Task: estimate the r²SCAN result for ZrNbMn4 in R3m.
Answer: net magnetic moment μ 0.77 μB/atom

Q: What does r²SCAN+rVV10 give for CrZrSe4 in P2/m?
A: The net magnetic moment μ is 0.39 μB/atom.

Task: estimate the r²SCAN+U result for Li5Mo3O12 in P-1 (remark: the magnetic order is undecided).
Answer: net magnetic moment μ 0.05 μB/atom

Q: What does r²SCAN give for EuMg(CO3)2 in R-3?
A: The net magnetic moment μ is 0.70 μB/atom.